Computed values

Formula & Symmetry & Theory & Cell volume (hexagonal axes) [Å³] & Number of formula units Z & Volume per atom [Å³] \\
\hline
Hg$_{5}$Se$_{3}$Te$_{2}$ & R3m & r2SCAN & 956.9 & 3 & 31.90 \\